Computed values

HgNi2Se3 (P-3m1, no. 164) | DFT (r2SCAN) | enthalpy of formation -0.34 eV per atom
ZrWSe2Te2 (P3m1) | r2SCAN+rVV10+SOC | density of states N(E) averaged over approximately EF ± 0.2 eV 0.308 states/eV per atom
ThFe2Si2 (I4/mmm), (100) surface, 6.0 Å film | DFT-PBEsol | specific surface energy 2.48 J m⁻²
Ni6Fe2O9 (P-31m, no. 162) | r2SCAN+U | G-modulus 95 GPa | E 244 GPa
TiCo6Si6 (P6/mmm, no. 191) | DFT (r2SCAN) | total magnetic moment per atom 0.07 μB per atom
hafnium trisulfide (HfS3) (P2_1/m, no. 11), at 300 K | r2SCAN+rVV10 | lattice thermal conductivity κL 12 W m-1 K-1 | lattice contribution to thermal conductivity in the isotopically pure limit 12 W m-1 K-1 | lattice thermal conductivity at a grain size of 100 nm 6.3 W m-1 K-1 | lattice thermal diffusivity 6.9 mm²/s | volumetric specific heat at constant volume 1.80 MJ/(m³ K) | anharmonic phonon line width in % of frequency (heat-capacity-weighted average) 1.3
bcc tungsten (Im-3m, no. 229), interstitial H diffusion | DFT (r2SCAN) | migration barrier for 3D percolation 0.22 eV
K2CdGeSe3S (Cm, no. 8) | SCAN (remark: doubtful: it includes the strain energy of another functional's geometry) | enthalpy of mixing ΔH_mix from the I-42m end members K2CdGeSe4 and K2CdGeS4 3.555 meV per atom